crystal; symmetry; method; remark; result
C5H10N2Cl2; Pbcn; r2SCAN+D4; -; volume of the conventional unit cell (76 atoms) 817.0 Å³
Hg₂InAlI₄; P1; r2SCAN; -; "volume of the conventional unit cell 323.7 Å³; number of atoms in the cell 8; volume per atom 40.46 Å³"
AgAlSeS; I2₁2₁2₁; GAM; -; "volume of the conventional unit cell (Z = 4) 391.7 Å³; volume per atom 24.48 Å³"
Sr₂PbAl₃Ge₃H₃; R3; PBEsol; -; "volume of the conventional unit cell (hexagonal axes, Z = 3) 677.4 Å³; volume per atom 18.82 Å³"
Tl₂NiMnO₆; R3; r2SCAN+U; -; "volume of the conventional unit cell (hexagonal axes) 335.4 Å³; number of formula units Z 3"
La₄Ti₃O₁₂; R3̄; PBE; -; "volume of the conventional unit cell (hexagonal axes) 719.1 Å³; number of atoms in the cell 57; volume per atom 12.62 Å³"
PdNi₄; I4/m; PET-OMat-S (machine-learned potential); -; "volume of the conventional unit cell 117.6 Å³; number of atoms in the cell 10"
Cs5At4Cl; P4/mmm; r2SCAN+rVV10; -; volume of the conventional unit cell (Z = 1) 467.1 Å³
Zr2SnPtSe8; P3m1; rVV10; -; "volume of the conventional unit cell (Z = 1) 302.8 Å³; volume per atom 25.23 Å³"
bridgmanite (MgSiO3); Pnma; PBEsol; -; volume of the conventional unit cell (Z = 4) 163.8 Å³
NiSc₂S₄; C2/m; r2SCAN+rVV10; not the ground state; volume of the conventional unit cell (Z = 2) 268.3 Å³
Y24Al7ReO48; P1; r2SCAN; -; volume of the conventional unit cell (Z = 1) 1054 Å³